{"compound": "monoclinic Cu2GeS3", "method": "DFT (r2SCAN)", "strongest IR peak position [cm⁻¹]": 249, "integrated molar absorption coefficient of the strongest IR band [km/mol]": 266, "total IR intensity [km/mol]": 1293, "largest ωLO among the polar modes [cm⁻¹]": 408}
{"compound": "tetragonal TaO(PO4)", "system": "for T = 300 K", "method": "DFT (r2SCAN)", "Λ_median of heat-carrying phonons [nm]": 32, "median group speed of heat-conducting phonon modes [km/s]": 3.1, "τ_median of heat-conducting phonons [ps]": 11}
{"compound": "Ir2Cu", "space_group": "P-3m1", "method": "DFT (r2SCAN)", "volume-normalised absorption cross-section of a small spherical particle in water over 400–700 nm [μm²/μm³]": 10, "volume-normalised absorption cross-section of a small spherical particle in water over 700–1350 nm [μm²/μm³]": 2.0}
{"compound": "CaAl5", "space_group": "P6/mmm, hexagonal", "method": "DFT (r2SCAN)", "real part of the dielectric constant at a wavelength of 633 nm": -16, "dielectric loss factor ε″ at 633 nm wavelength": 25}